Calculations on a (001)-oriented surface of anti-Ruddlesden-Popper OP<sub>2</sub>Sr<sub>4</sub> (top layer Sr, then P, from the bulk band edges) with r²SCAN+rVV10 yield a surface ionization potential (IP) of 3.48 eV.
With HSE06, we obtain for a (100)-oriented surface of H<sub>7</sub>Mg<sub>2</sub>Sm (space group No. 92) (top layer H (out of MgH<sub>2</sub>), then MgH (out of MgH<sub>2</sub>), 2 H, H, H, Sm<sub>2</sub>Mg<sub>2</sub>H<sub>2</sub>, H, H, 2 H, MgH<sub>2</sub>, MgH<sub>2</sub> and 2 H, from the bulk band edges) (remark: 4f levels left out) a surface ionization potential (IP) of 5.75 eV.
With r2SCAN, we obtain for the (100) surface of PdS2O7 (space group P21/c) (ending in Pd over half a plane of O and O, from the bulk band edges) a surface ionization potential (IP) of 7.89 eV.
With r2SCAN, we obtain for a (11-20)-oriented surface of FeIO<sub>6</sub>Rb (space group No. 149) (10.1 Å film) a surface ionization potential (IP) of 6.55 eV.
Calculations on the (100) surface of Ga7AlAs8 (space group F-43m) (ending in half a plane of Ga over 4 As, from the bulk band edges) with HSE06 yield a surface ionization potential (IP) of 5.03 eV.
With HSE06, we obtain for the (311) surface of LiAlSi (space group F-43m) (ending in half a plane of Li over Si, from the bulk band edges) a surface ionization potential (IP) of 4.34 eV.
Calculations on a (001)-oriented surface of HfN<sub>4</sub>Ti<sub>2</sub> (space group No. 63) with r2SCAN yield a surface ionization potential (IP) of 5.49 eV.
With LDA, we obtain for a 2D form of CaIMgSb (two layers, turned 180°, I over I) an ionization potential (IP) of 5.39 eV.